Crystal & Symmetry & Case & Functional & Remark & Result \\
\hline
Mg2Mo3O8 & P63mc & - & r²SCAN+U & - & mean electron effective mass 8.80 electron masses \\
Ba2MgIrO6 & Fm-3m & - & DFT (r2SCAN) & - & distance to the next valence band of its spin 0.29 eV \\
ZnPtNbLi & F-43m & - & HSE12s & - & mean electron effective mass 0.25 electron masses \\
amorphous Al2O3–La2O3 (87 mol% Al2O3, 13 mol% La2O3) & - & - & r²SCAN+rVV10 & a learned potential made the glass & density 3.699 g/cm³; Young's modulus 128.670 GPa; mean coordination of the cations 4.829; mean bond length 1.937 Å; formation energy -3.302 eV/atom \\
AlCr2Si3 & P4mm & - & DFT (r2SCAN) & - & bulk modulus 189 GPa \\
MgPdAg & Cm & - & DFT (r2SCAN) & - & mean Bader basin volume (Mg) 5.8 Å³; mean Bader basin volume (Pd) 23.0 Å³; mean Bader basin volume (Ag) 20.0 Å³ \\
GaGd3O6 & Cmc21 & - & DFT (r2SCAN) & - & mean linear thermal expansion (1000 K) 9.7 ppm/K; mean linear thermal expansion (1300 K) 9.8 ppm/K \\
MgTl2CsF5 & Immm & - & DFT (r2SCAN) & - & energy above hull 6 meV/atom; cohesive energy 4.00 eV/atom; density 6.46 g/cm³; formation energy with spin-orbit coupling -2.739 eV/atom \\
Ca6PN2 & C2/m & - & DFT (r2SCAN) & metallic, and in good metals electrons carry most of the heat & bulk over shear modulus 1.57; longitudinal sound speed 6.17 km/s; transverse sound speed 3.62 km/s; mean sound speed 4.01 km/s; Debye temperature 412 K; minimum lattice thermal conductivity 0.89 W/(m K) \\
GaKP2O7 & P21/c & - & DFT (r2SCAN) & - & energy above hull 0.0 meV/atom; cohesive energy 5.17 eV/atom; density 3.32 g/cm³ \\
Pt2Mg4GeSi & P-6m2 & - & DFT (r2SCAN) & - & field gradient Vzz (Ge) 16.0 ×10²¹ V/m²; field gradient's asymmetry (Ge) 0.00; quadrupole coupling size (Ge) 75.9 MHz; highest NQR line (Ge) 12.6 MHz; field gradient Vzz (Si) 5.66 ×10²¹ V/m²; field gradient's asymmetry (Si) 0.00 \\
Y3Mn2Co4 & I41/amd & (103) surface & RPBE & on (103), next to Co, Mn and Y & barrier to splitting adsorbed N2 in RPBE 0.18 eV \\
ditungsten carbide & P-31m & - & DFT (r2SCAN) & - & colour CIELAB (L*) 77; colour CIELAB (a*) 0.00; colour CIELAB (b*) 1; colour CIELAB (C*) 1 \\
LaCu0.375Al0.625O3 & R-3c & substitutionally disordered alloy & DFT (r2SCAN) & - & mean sizes of spin moments in atomic spheres (Cu) 0.89 μB; mean sizes of spin moments in atomic spheres (O) 0.05 μB \\
Pd6Rh2Mn & C2/m & - & DFT (r2SCAN) & not the ground state; doubtful & volume 14.7 Å³ per atom \\
BaSn2O3 & C2/c & holes & r²SCAN + spin-orbit coupling & - & highest power factor over relaxation time (300 K) 10 ×10¹⁰ W/(m K² s); highest power factor over relaxation time (600 K) 22 ×10¹⁰ W/(m K² s); highest power factor over relaxation time (900 K) 35 ×10¹⁰ W/(m K² s) \\